Computed values

At the HSE06 level, Al2 Mo1 N4 (I-42d) shows a calculated E_gap of 2.64 eV.
According to HSE06, the (001) surface of NbMoSi (Pnma) (4.0 Å film) has a calculated E_gap of 0.00 eV.